When B2 AgZn is calculated with PBE+D3(BJ), the unit cell volume is 30.47 Å³ and the number of formula units Z is 1.
When Ba₅V₅O₁₄ (P3̄m1, no. 164) is calculated with DFT (r2SCAN), the unit cell volume (24 atoms) is 347.3 Å³ and the volume per atom is 14.47 Å³.
When Tl₂PbSiO₄ (Pmn2₁, no. 31) is calculated with r²SCAN+rVV10, the volume of the unit cell is 296.2 Å³ and the number of formula units Z is 2.
When B1 BaSe is calculated with DFT (PBEsol), the volume of the conventional unit cell is 282.1 Å³ and the number of atoms in the cell is 8.
We ran DFT (LDA) on β-Co and found that its conventional cell volume (4 atoms) is 40.03 Å³.
When Sn6Se5Te (C2/m) is calculated with DFT (r2SCAN), the cell volume is 673.0 Å³ and the number of atoms in the cell is 24.
We ran DFT (PBEsol) on Cu₂CrSiSe₄ (I4̄2m, no. 121) and found that its unit-cell volume is 335.0 Å³ and its number of atoms in the cell is 16.
When Cu2GaAlTe4 (I-4) is calculated with r²SCAN+rVV10, the cell volume V (16 atoms) is 432.3 Å³.
When PtGa4 (Ccce) is calculated with DFT (r2SCAN) (remark: doubtful: this method may have relaxed the cell to another structure than the given one), the unit cell volume is 365.1 Å³ and the number of atoms in the cell is 20.
We ran optB88-vdW on CaCdBiF (P4/nmm, no. 129) and found that its unit cell volume is 181.1 Å³, its number of atoms in the cell is 8 and its volume per atom is 22.64 Å³.
When GdNi₃ (R3̄m, no. 166) is calculated with DFT (PBE), the volume of the conventional unit cell (hexagonal axes) is 527.4 Å³ and the number of atoms in the cell is 36.
When PbUNbO₆ (P3̄1c, no. 163) is calculated with r²SCAN+U, the volume of the conventional unit cell (18 atoms) is 281.7 Å³ and the volume per atom is 15.65 Å³.